First-principles data

formula	space group	method	per-atom electron population of the occupied Y(4d) states	per-atom electron population of the occupied Ge(4s) states	occupied Ge 4s band center relative to the valence band maximum [eV]	per-atom electron population of the occupied Ge(4p) states	per-atom electron population of the occupied Cl(3p) states	occupied Cl 3p band center relative to the valence band maximum [eV]
YGeCl5	C2/c	r2SCAN+rVV10	1.6	1.9	-5.54	1.5	5.4	-2.39